| Compound | Symmetry | Method | Result |
|---|---|---|---|
| orthorhombic VAu4 | Fmmm, orthorhombic | SevenNet-0 (machine-learned potential) | unit cell volume 349.0 Å³; number of atoms in the cell 20 |
| bridgmanite (MgSiO3) | Pnma | MACE-MPA-0+D3(BJ) (machine-learned potential) | unit cell volume (20 atoms) 165.3 Å³; volume per atom 8.267 Å³ |